First-principles data

| Compound | Space group | Case | Functional | Remark | Result |
|---|---|---|---|---|---|
| Rb2PdSe2 | Immm | - | r2SCAN | - | lowest zone-center optical phonon frequency (negative if imaginary) 53.70 1/cm; ⟨ε_∞⟩ 5.666; n_avg (long-wavelength limit, mean over directions) 2.380 |
| Cu3LiTe4Ti | P-43m | (111) biaxial strain, ε = +1.5% | PET-MAD-S 1.6 (machine-learned potential) | - | lowest zone-center optical phonon frequency (negative if imaginary) 56.31 1/cm |
| Ir2In3 | P-3m1 | - | LDA | - | lowest zone-center optical phonon frequency (negative if imaginary) 97.17 1/cm |
| IrTi5 | P4/mmm | - | PET-OMAD-S (machine-learned potential) | - | lowest zone-center optical phonon frequency (negative if imaginary) 100.2 1/cm |
| CaAgLaGa | F-43m | - | PBEsol | - | lowest zone-center optical phonon frequency (negative if imaginary) 74.00 1/cm; λ_e-ph 0.540; average distance an electron travels between collisions at 300 K 4.324 nm |
| MgMo2O4 | Fd-3m | under 3 GPa | HSE06 | - | lowest zone-center optical phonon frequency (negative if imaginary) -719.3 1/cm |
| CmNi2 | Fd-3m | - | PBEsol | - | lowest zone-center optical phonon frequency (negative if imaginary) 104.2 1/cm |
| Ni4Sb4Ti2Zr | I-42m | - | HSE06 | - | lowest zone-center optical phonon frequency (negative if imaginary) 102.8 1/cm |
| NiV2 | Fmmm | - | MEAM (force field) | doubtful: it relaxed to a cell whose proportions differ from the given one's by over 8% | lowest zone-center optical phonon frequency (negative if imaginary) 115.3 1/cm |
| B2MnTi2 | Cmmm | - | PBEsol | - | lowest zone-center optical phonon frequency (negative if imaginary) 229.9 1/cm |
| HgPbSe4Sn2 | C2/m | - | PBEsol | - | lowest zone-center optical phonon frequency (negative if imaginary) 18.00 1/cm |
| Au2Cl6Ra | Immm | - | PET-MAD-S 1.6 (machine-learned potential) | - | lowest zone-center optical phonon frequency (negative if imaginary) 10.38 1/cm |
| SnGeO4 | I-4m2 | - | r2SCAN | - | lowest zone-center optical phonon frequency (negative if imaginary) 149.1 1/cm |
| Rh2PtIn | I4/mmm | - | PET-MAD-S 1.6 (machine-learned potential) | - | lowest zone-center optical phonon frequency (negative if imaginary) 131.7 1/cm |
| Ir3O8Ti | R-3 | - | PBEsol | - | lowest zone-center optical phonon frequency (negative if imaginary) 105.4 1/cm; phonon-limited basal-plane resistivity at 300 K 38.91 μΩ·cm; ρ_ph(300 K) along c 83.67 μΩ·cm; λ_e-ph 0.367; average distance an electron travels between collisions at 300 K 4.191 nm |
| SOCl2 (thionyl chloride) | P2_1/m | under 4 GPa | MACE-MPA-0+D3(BJ) (machine-learned potential) | - | lowest zone-center optical phonon frequency (negative if imaginary) 68.41 1/cm |
| AuZn2Zr | P4/mmm | - | HSE06 | - | lowest zone-center optical phonon frequency (negative if imaginary) 83.94 1/cm |
| HgS6SeZn6 | R3m | - | PET-OMat-S (machine-learned potential) | - | lowest zone-center optical phonon frequency (negative if imaginary) 26.21 1/cm |
| ordered ScAl0.5In0.5 | Fm-3m | - | HISS | - | lowest zone-center optical phonon frequency (negative if imaginary) 177.0 1/cm |
| rhombohedral germanium telluride | - | +0.5% strain applied along the [1-100] axis | r2SCAN | - | lowest zone-center optical phonon frequency (negative if imaginary) 102.7 1/cm |
| BaCu2GeS4 | P3_121 | under 3 GPa | r2SCAN+D3(BJ)-ATM | - | lowest zone-center optical phonon frequency (negative if imaginary) 49.09 1/cm; ⟨ε_∞⟩ 7.065; n_avg (long-wavelength limit, mean over directions) 2.658 |
| KLiCu2Br4 | I222 | +0.5% uniaxial strain along [010] | CHGNet 0.3.0 (machine-learned potential) | - | lowest zone-center optical phonon frequency (negative if imaginary) -29.72 1/cm |
| MgSe3Te2Zn4 | R3m | - | PET-MAD-S 1.6 (machine-learned potential) | - | lowest zone-center optical phonon frequency (negative if imaginary) 28.94 1/cm |
| AgCd2InS2Se2 | Fmm2 | - | PBEsol | - | lowest zone-center optical phonon frequency (negative if imaginary) 37.17 1/cm |
| LiTaF6 (lithium hexafluorotantalate) | Fm-3m | - | HSE06 | - | lowest zone-center optical phonon frequency (negative if imaginary) 17.47 1/cm |
| Ag2VPO6 | C2/m | at 6 GPa | r2SCAN | - | lowest zone-center optical phonon frequency (negative if imaginary) 19.92 1/cm; ⟨ε_∞⟩ 4.892; n_avg (long-wavelength limit, mean over directions) 2.212 |
| zinc-blende gallium antimonide | - | shear strain of +4.5% between the [110] and [001] directions | r2SCAN | - | lowest zone-center optical phonon frequency (negative if imaginary) 216.9 1/cm |
| Zr2Co2Sn | Cmmm | - | PBEsol | - | lowest zone-center optical phonon frequency (negative if imaginary) 93.61 1/cm |
| Ag3Li | Pm-3m | - | rVV10 | - | lowest zone-center optical phonon frequency (negative if imaginary) 97.84 1/cm |
| CuHfRuSi2 | I-4m2 | (001) biaxial strain, ε = +0.75% | MACE-MPA-0 (machine-learned potential) | - | lowest zone-center optical phonon frequency (negative if imaginary) 86.24 1/cm |
| PdPt2S4SeTe | P1 | - | r2SCAN+D3(BJ) | - | lowest zone-center optical phonon frequency (negative if imaginary) 106.0 1/cm |
| Cs2F5MoO | I4mm | -3.6% (001) biaxial strain, out-of-plane dimension fixed | PBEsol | - | lowest zone-center optical phonon frequency (negative if imaginary) 62.39 1/cm |